Crystal; Symmetry; Method; Result
ordered Ba0.5Ca0.5F; R-3m; r2SCAN+SOC; "volume of the conventional unit cell (hexagonal axes) 315.7 Å³; number of atoms in the cell 12"
GaAsO4; I-4; hybrid DFT (HSE06); "cell volume 201.8 Å³; number of atoms in the cell 12"
Cs2Be2Br5Cl; Cm; DFT-PBEsol; "unit cell volume 647.0 Å³; number of formula units Z 2; volume per atom 32.35 Å³"
Ba2Pb4TiO8; I4/mmm; LDA+U; "unit cell volume 528.7 Å³; number of atoms in the cell 30; volume per atom 17.62 Å³"
Sr4SnS5; Imm2; hybrid DFT (HSE06); unit cell volume (20 atoms) 542.6 Å³
NbCoGe; P4/nmm; BEEF-vdW; "unit cell volume (Z = 2) 86.66 Å³; volume per atom 14.44 Å³"
Sb3GaSe4Te2; Cm; PBE+D3(BJ); unit cell volume (Z = 2) 532.4 Å³
Be5Hf; P6/mmm; DFT (r2SCAN); cell volume (Z = 1) 60.74 Å³